Simulation summary

NbRh3 (Pm-3m) / revTPSS / lattice parameter a: 3.851 angstrom [lab value: a = 3.865 Å (L1_2)]
Bi₂SmO₄Br (P4/mmm) / HSE / electronic dielectric constant: 5.17 / index of refraction: 2.27 / birefringence magnitude: 0.172 / reflectance in the transparent region below the gap: 0.151 / electronic polarizability α_e: 19.8 Å³ per formula unit
Pt3CuZn4 (I4/mmm) / r²SCAN / L* value: 81 / a* (CIELAB colour): 3 / CIE 1976 b* coordinate: 6 / CIELAB chroma C*: 7
Mo₃Sb₇ (Im3̄m) / r²SCAN / D_calc: 8.51 g/cm3 / formation energy with respect to competing phases: 1 meV per atom / cohesion energy: 3.47 eV atom⁻¹ / density of states at the Fermi level: 0.90 per eV per atom
Pa₄LiO₁₀ (I4/m) / r²SCAN / Pa local moment: 0.20 Bohr magnetons
TaW2Mo (C2/m) / r2SCAN+rVV10+SOC / volume per atom: 16.1 Å³/atom
Ba5Pt2In (Fmmm), Cd substituting for In, 1 in 4 / r²SCAN / near-Fermi-level density of states (DOS, window half-width ≈ 0.4 eV): 0.738 states/eV per atom
In₄PtPdY₂ (Amm2) / r²SCAN / real part of the dielectric function at 633 nm: -2.4 / dielectric loss factor ε″ at 633 nm wavelength: 21
KAsF₆ (R3̄), (101̄1) face, terminated by half a plane of K, with F beneath, from the bulk band edges / r²SCAN / surface ionization potential (IP): 8.23 eV
InSbP₄O₁₄ (Pna2₁) / r²SCAN / E_hull: 0.0 meV per atom / cohesion energy: 5.08 eV atom⁻¹ / D_calc: 3.78 g/cm3 / heat of formation with spin-orbit effects included: -2.162 eV atom⁻¹
SnZrS₂Te₂ (Pm), isolated sheet, 2 ML / SOGGA (remark: doubtful) / workfunction: 5.45 eV
RhF3 (Cmc21) / r2SCAN shifted to the HSE06 gap / E_onset (direct absorption, α = 1/μm): 2.77 eV / calculated absorption edge offset above E_g: 0.11 eV / E_onset (direct absorption, α = 10/μm): 3.02 eV / α_dir(589 nm): 0.00 per μm / ideal solar cell efficiency η (thickness L = 0.5 μm, direct absorption): 7.2 %
wurtzite-kesterite ZnAg₂SiS₄, bands: hse06, direction: fastest, kelvin: 300, field: 100, length: 50, mass: 0.25 / ensemble Monte Carlo (on r2SCAN's valleys corrected by HSE06, with an input set by hand) (remark: with an input chosen by hand) / peak electron drift velocity: 1.51 10⁷ cm/s / field strength at which the electron drift velocity rises to 90% of its maximum: 72 kV/cm / field E_p at the maximum of the electron velocity-field characteristic: 96 kV/cm / electron drift velocity reduction from E_peak to 2E_peak: 33 % / v_drift (electrons, F = 100 kV/cm): 1.51 10⁷ cm/s / average carrier energy for electrons under a 100 kV/cm applied field: 0.338 eV
LaNi4Si2 (I4/mcm) / r²SCAN / smallest nickel–nickel separation d_min: 2.33 angstrom / closest Ni–Si contact distance: 2.43 angstrom / closest La–Ni contact distance: 2.89 angstrom
AuNb₂Ta₃ (P4/mmm) / r²SCAN / Ta 5d partial density of states at the Fermi level per eV per Ta atom: 0.84 / Nb 4d partial density of states at the Fermi level per eV per Nb atom: 0.71 / Au 5d partial density of states at the Fermi level per eV per Au atom: 0.18
cubic TaIr₃(100) on a cubic TiN(100) substrate / r2SCAN+rVV10 / ideal work of separation: 2.78 J m⁻² / shortest interfacial contact distance: 2.14 angstrom / Φ(TaIr₃) − Φ(TiN): 2.20 eV